Simulation summary

## monoclinic Cs2NpBr8 (space group C2/m)
r2SCAN+rVV10 results
in-plane hole effective mass m*h,∥: 4.7 m_e
valence-band density-of-states effective mass: 5.3 m_e
valence-band effective DOS at 300 K: 3.1e+20 cm⁻³
energy separation to the next valence band of the same spin: 0.01 eV
magnitude of the VBM offset between spin channels: 0.13 eV

## triclinic C14H18CuMo4N10O13 (space group P-1)
r2SCAN+rVV10 results
in-plane hole effective mass m*h,∥: 42 m_e
valence-band density-of-states effective mass: 8.4 m_e
valence-band effective DOS at 300 K: 6.1e+20 cm⁻³
energy separation to the next valence band of the same spin: 0.00 eV
magnitude of the VBM offset between spin channels: 0.05 eV